Simulation summary

YMoSbO7 (P2/c) by PET-MAD, harmonic, on a structure that the potential relaxed and DFT didn't -> ω_upper/ω_lower of the lowest phonon gap (MLIP, 1 if none) 1.17, zero-point energy from a machine-learned potential 70.3 meV/atom, vibrational entropy at 298 K from a machine-learning potential 204 J/(mol K)
Ni4Pd2O9 (P-3c1) by r2SCAN+U -> energy above hull (E_hull) 40 meV/atom, DOS at EF 0.24 per eV per atom, bare Sommerfeld coefficient 8.7 mJ/(mol K²), crystal density 6.63 g/cc
KRh2As2 (I4/mmm) by r2SCAN meta-GGA -> heat capacity at constant volume (50 K) 37.0 J/(mol K), heat capacity at constant volume (100 K) 79.5 J/(mol K), heat capacity at constant volume (200 K) 109.5 J/(mol K), heat capacity at constant volume (298 K) 117.5 J/(mol K), heat capacity at constant volume (600 K) 123.0 J/(mol K), heat capacity at constant volume (1000 K) 124.0 J/(mol K)
PbO (lead(II) oxide) (Pmn2_1) by r2SCAN+rVV10 -> S_vib(50 K) 13.2 J/(mol K), S_vib(100 K) 28.8 J/(mol K), S_vib(200 K) 52.6 J/(mol K), S_vib(298 K) 69.6 J/(mol K), S_vib(600 K) 102.4 J/(mol K), S_vib(1000 K) 127.4 J/(mol K); vs expt.: PbO (phase not stated): standard entropy 68.7 J/(mol K) (298 K)
Ca4Au (Pm-3m) by r2SCAN meta-GGA -> energy above hull (E_hull) 62 meV/atom, cohesive energy Ec 2.69 eV per atom, DOS at EF 0.61 per eV per atom, bare Sommerfeld coefficient 7.15 mJ/(mol K²), crystal density 3.05 g/cc, formation energy with SOC -0.349 eV per atom
Ca6Co2Sn7 (C2/m) by r2SCAN meta-GGA -> energy above hull (E_hull) 61 meV/atom, cohesive energy Ec 3.53 eV per atom, DOS at EF 0.26 per eV per atom, bare Sommerfeld coefficient 9.0 mJ/(mol K²), crystal density 4.95 g/cc, formation energy with SOC -0.549 eV per atom
CaZnSi (P6_3/mmc) by r2SCAN meta-GGA -> energy above hull (E_hull) 0.0 meV/atom, cohesive energy Ec 3.27 eV per atom, DOS at EF 0.14 per eV per atom, bare Sommerfeld coefficient 0.96 mJ/(mol K²), crystal density 3.51 g/cc
La2Zn2Ga (C2/m) by r2SCAN meta-GGA -> energy above hull (E_hull) 34 meV/atom, cohesive energy Ec 3.21 eV per atom, DOS at EF 0.56 per eV per atom, bare Sommerfeld coefficient 6.60 mJ/(mol K²), crystal density 6.49 g/cc
YCo (Pm-3m) by r2SCAN meta-GGA -> energy above hull (E_hull) 26 meV/atom, cohesive energy Ec 4.51 eV per atom, DOS at EF 0.42 per eV per atom, bare Sommerfeld coefficient 1.98 mJ/(mol K²), crystal density 6.30 g/cc
Ti4Ru2Fe4Ir2Zn3Ga (Fmm2), at 6 GPa by PBEsol+DMFT -> electronic specific heat coefficient 112.48 mJ/(mol K²)
Mn(H2PO2)2 (R-3) by r2SCAN meta-GGA -> heat capacity at constant volume (50 K) 43 J/(mol K), heat capacity at constant volume (100 K) 82 J/(mol K), heat capacity at constant volume (200 K) 120 J/(mol K), heat capacity at constant volume (298 K) 146 J/(mol K), heat capacity at constant volume (600 K) 202 J/(mol K), heat capacity at constant volume (1000 K) 236 J/(mol K)
Ba4Sr5 (I4/mmm) by r2SCAN meta-GGA -> energy above hull (E_hull) 19 meV/atom, cohesive energy Ec 1.90 eV per atom, DOS at EF 1.10 per eV per atom, bare Sommerfeld coefficient 23.40 mJ/(mol K²), crystal density 2.95 g/cc
Pd4PtCu3 (Pmma) by r2SCAN meta-GGA -> energy above hull (E_hull) 24 meV/atom, cohesive energy Ec 4.31 eV per atom, DOS at EF 0.67 per eV per atom, bare Sommerfeld coefficient 12.64 mJ/(mol K²), crystal density 12.19 g/cc, formation energy with SOC -0.089 eV per atom
Co4Zn (I4/m) by PBEsol+DMFT -> electronic specific heat coefficient 69.65 mJ/(mol K²)
Sr5Ge2N6 (C2/c) by r2SCAN meta-GGA -> heat capacity at constant volume (50 K) 66 J/(mol K), heat capacity at constant volume (100 K) 143 J/(mol K), heat capacity at constant volume (200 K) 228 J/(mol K), heat capacity at constant volume (298 K) 268 J/(mol K), heat capacity at constant volume (600 K) 307 J/(mol K), heat capacity at constant volume (1000 K) 317 J/(mol K)
Ta2CrFeRu2 (C2/m) by PBEsol+DMFT -> electronic specific heat coefficient 26.238 mJ/(mol K²)